| Formula | Space group | Case | Functional | Remark | Result |
|---|---|---|---|---|---|
| Ca3MnO4 | C2/m | - | r2SCAN+U | - | Ca root mean square displacement (1D RMSD) at 0 K 0.044 Å; Mn root mean square displacement (1D RMSD) at 0 K 0.047 Å; O root mean square displacement (1D RMSD) at 0 K 0.058 Å |
| MnAu4 | I4/m | - | GGA-PBEsol | - | Drude plasma energy ħω_p in the majority-spin channel 5.8 eV; majority-spin density of states at the Fermi level 0.15 per eV per atom; e–ph coupling parameter λ_maj of majority-spin electrons 0.14; spin-resolved λ_tr for the majority channel 0.15; spin-resolved plasma frequency (minority channel) 3.1 eV; minority-spin electronic density of states N_↓(E_F) 0.18 per eV per atom |
| alpha-WB | I41/amd | at 300 K | r²SCAN | - | heat-carrier mean free path (median) 99 nm; median speed of heat-carrying phonons 3.1 km/s; median lifetime of heat-carrying phonons 30 ps |
| Sc6MnAl2 | P-62m | - | r²SCAN | - | magnetic moment per atom 0.1 μB/atom |
| MgNi4Al3 | R-3m | - | r²SCAN | - | EFG tensor eigenvalue V_zz for Mg -0.05 ×10²¹ V/m²; η_Q(Mg) 0.00; magnitude of the Mg quadrupole coupling constant 0.232 MHz; highest ν_NQR(Mg) 0.070 MHz |
| Y4ScSb5 | I4/m | - | HSE06 | - | bandgap calculated with spin–orbit coupling (SOC) 0.00 eV |
| monoclinic SiP2O7 | - | n-type conduction | HSE06 + SOC | - | S at carrier concentration 1e+18 cm⁻³ and T = 300 K -411 μV K⁻¹; S at carrier concentration 1e+19 cm⁻³ and T = 300 K -220 μV K⁻¹; S at carrier concentration 1e+20 cm⁻³ and T = 300 K -74 μV K⁻¹ |
| La3RhPdPtSn3 | P-6 | - | r²SCAN | metallic, and in good metals electrons carry most of the heat | B/G 2.15; longitudinal sound velocity v_L 4.12 km/s; shear wave velocity 2.21 km/s; average sound velocity 2.47 km/s; T_D 256 K; κ_min 0.58 W m-1 K-1 |
| KLaGeSe4 | P2_1 | - | r²SCAN | - | refractive index with the optical electric field at polar angle 3° from the z-axis and azimuthal angle 0° from the x-axis 2.097; n (E ∥ b) 2.407; refractive index with the optical electric field at polar angle 87° from the z-axis and azimuthal angle 180° from the x-axis 2.417 |
| Cu3TeS3Cl | R3m | - | r²SCAN | - | Raman shift of the strongest line 353 cm-1; area percentage of the strongest Raman peak 49; scattering efficiency of the most intense Raman band 29000 ×10⁻⁹ per cm per sr; summed Raman efficiency ΣS_i (all peaks) 60000 ×10⁻⁹ per cm per sr; average electronic dielectric constant 8.84 |
| K2NiF6 | Fm-3m | - | r2SCAN+U | - | E_hull 0.0 meV per atom; volumetric mass density 3.21 g cm⁻³ |
| NaCaBeCl5 | C2/c | - | r2SCAN+rVV10 | - | m*_DOS (electrons) 0.47 m₀; 300 K effective density of conduction-band states N_C 8e+18 cm⁻³; energy distance from the lowest conduction band to the next 0.25 eV; valence-band hole effective mass 3.7 m₀; hole density-of-states effective mass 3.6 m₀; VB effective density of states at 300 K 1.7e+20 cm⁻³ |
| SrY4In5 | P4/mmm | - | r²SCAN | - | unit cell dimension a 3.821 Å; c lattice constant 19.00 Å; volumetric mass density 6.088 g cm⁻³; mean nearest-neighbor separation 3.273 Å; shortest nearest-neighbor distance 3.235 Å |
| YS2 | C2/m | - | HSE06 | - | theoretical smallest direct gap 3.13 eV; bandgap calculated with spin–orbit coupling (SOC) 2.86 eV |
| AcScNpO6 | P-31c | - | r²SCAN | - | magnetic moment per atom 0.1 μB/atom |
| La2YGe2 | P4/mbm | - | r²SCAN | - | B_0 63 GPa |
| MgHg4S4Se | R3m | +1.6% biaxial strain parallel to (0001) | CHGNet 0.3.0 (machine-learned potential) | - | softest optical mode frequency at q = 0 (negative if unstable) 15.22 cm-1 |
| Ba8In2Sn | C2/m | - | r²SCAN | - | atomic volume 47 Å3/atom |
| CsCe2Te6 | Amm2 | - | r2SCAN+rVV10 | - | average net Bader charge per Cs atom 0.78 e; average net Bader charge per Ce atom 1.66 e; average net Bader charge per Te atom -0.68 e |
| Mn3Al5 | P4/mmm | - | r²SCAN | - | magnetic moment per atom 0.0 μB/atom |
| BaAs | C2/m | - | r2SCAN+rVV10 shifted to the HSE06 gap | - | long-wavelength index of refraction 3.21; high-frequency relative permittivity 10.3; n(589 nm) 3.24; birefringence in the long-wavelength limit 0.406; Δn(589 nm) 0.546; E_onset (direct absorption, α = 1/μm) 0.81 eV |
| BaSrMgAs2 | Cmc2_1 | - | r2SCAN+rVV10 | - | second-order elastic constant C44 23.7 GPa; second-order elastic constant C55 33.6 GPa; second-order elastic constant C66 36.5 GPa |
| melt-quenched amorphous 75.2Al2O3·15.2La2O3·9.5TiO2 | - | - | r2SCAN+rVV10 | a learned potential made the glass | ion-clamped dielectric constant 3.20; static dielectric constant (electronic + ionic) 12.3 |
| Y4MgCu5 | P4/mmm | - | r²SCAN | - | unscreened Drude plasma frequency ħω_p 4.67 eV; lowest unscreened intraband plasma energy over electric-field directions 4.20 eV; lowest plasmon excitation energy 12.12 eV; plasmonic figure of merit −ε′/ε″ at 633 nm 0.57; solar energy absorption of an opaque layer 36 %; VLT (10 nm film) 42 % |